Calculated properties

formula	symmetry	case	functional	workfunction [eV]
cubic NbFe4Ru	F-43m	(1 0 0) face, terminated by 2 Fe over Nb	r²SCAN	4.27